First-principles data

Task: estimate the hybrid DFT (HSE06) result for Ba₂Ca(PO₄)₂ in C2/m.
Answer: computed minimum direct band gap 5.65 eV

Q: What does DFT (r2SCAN) give for Ca3Ir2Sn4 in C2/m?
A: The optical absorption per unit volume of a small spherical particle in water between 400 and 700 nm is 19 μm²/μm³ and the optical absorption per unit volume of a small spherical particle in water between 700 and 1350 nm is 5.9 μm²/μm³.

Task: estimate the r2SCAN with HSE06 band edges result for a P vacancy (V_P) in skutterudite IrP₃ (in the growth limit that most favours this defect).
Answer: formation energy in the +1 charge state with the Fermi level at the valence band maximum 4.09 eV, formation energy in the 0 charge state with the Fermi level at the valence band maximum 3.44 eV, formation energy in the -1 charge state with the Fermi level at the valence band maximum 3.46 eV and formation energy in the -2 charge state with the Fermi level at the valence band maximum 3.98 eV

Q: What does hybrid DFT (HSE06) give for a random alloy of Bi2Te2Se0.733S0.267 in R-3m?
A: The computed band-gap bowing is 0.11 eV.